According to r2SCAN, In5 La3 (space group Cmcm) has an E_f of -0.69 eV per atom.

According to r²SCAN+rVV10 shifted to the HSE06 gap, Cl9 Cs1 Rb2 Sb2 (space group P-3m1) has a direct absorption onset at α = 1 μm⁻¹ of 2.97 eV, a theoretical absorption edge offset above Eg of 0.16 eV, a direct absorption onset at α = 10 μm⁻¹ of 3.20 eV, an α_dir(589 nm) of 0.00 per μm and an ideal solar conversion efficiency of a 0.5 micron thick PV cell without phonon-assisted absorption of 4.6 %.

At the r2SCAN level, MgIr4Zn2Ga (space group P4/mmm) shows a theoretical band gap of 0.00 eV.

At the PBEsol+D3 level, Ca1 I1 O6 Tl1 (space group P312) (constrained to the BaTlO6I lattice) shows a theoretical Eg^dir of 0.904 eV.

At the r²SCAN+rVV10 level, the (001) surface of ZnSnBi2 (space group I-42d) (ending in half a plane of Bi over ZnSn) shows a surface relaxation Δz of the outer Bi atoms (relative to the slab center, outward positive) of 0.12 Å.

According to r²SCAN+rVV10, TaC2O6 (space group P1) has an E_f of -1.95 eV per atom.

According to r²SCAN+rVV10 with HSE06 band edges, a missing selenium atom in Cd4 S3 Se1 (space group Pmn21) (remark: further charges may be stable) has a ZPL of the conduction-band-to-defect transition (initial charge state +1) of 1.40 eV, a mean phonon energy Eph for capture of an electron by the +1 charge state of 11 meV and a classical electron capture barrier ΔEb (initial charge +1) of 0.01 eV.

According to r2SCAN, Li2MgI4 (space group C2/m) (remark: without LO-TO splitting) has a maximum zone-center phonon frequency (no LO-TO splitting) of 319 1/cm.

At the r²SCAN+DMFT at 600 K with J = 0.95 eV and a fixed double counting, paramagnetic, with an assumed rate for phonons level, Fe1 Zn3 (space group P63/mmc) (j: 0.95, double counting: fixed, bands: r2scan, kelvin: 600) shows a DMFT resistivity in the paramagnetic state at 600 K of 144 μΩ-cm.

According to HSE06, As1 Ga2 In2 P3 (space group C2) has a theoretical band gap of 1.61 eV.

According to r2SCAN, Au2 La8 Si1 (space group C2/m) has a product of resistivity and electron mean free path along the least favourable axis of 30.2 ×10⁻¹⁶ Ω m².

At the HSE06 + SOC level, holes in Cd1 Cs1 Se3 Y1 (space group Cmcm) shows a maximum power factor per unit relaxation time (PF/τ) at room temperature of 6.0 ×10¹⁰ W/(m K² s), a maximum power factor per unit relaxation time (PF/τ) at 600 K of 14 ×10¹⁰ W/(m K² s) and a maximum power factor per unit relaxation time (PF/τ) at 900 K of 20 ×10¹⁰ W/(m K² s).

At the HSE06 level, HfHgTe2 (space group R-3m) (remark: doubtful: it includes the strain energy of another functional's geometry) shows an E_f of -0.72 eV per atom.

According to r²SCAN+rVV10, Ag2 O5 Sb1 Sc1 (space group P3) has a cell volume per atom of 13.4 Å3/atom.

According to r²SCAN+rVV10, Ag1 Br5 Hg1 Rb2 (space group Cmc21) has an E_hull of 22 meV/atom, an energy of cohesion of 2.60 eV per atom, a crystallographic density Dx of 5.10 g/cm^3 and a ΔHf (incl. SOC) of -1.158 eV per atom.

At the r2SCAN level, Ge1 N4 Si1 Zn2 (space group P21) shows a cell volume per atom of 10.8 Å3/atom.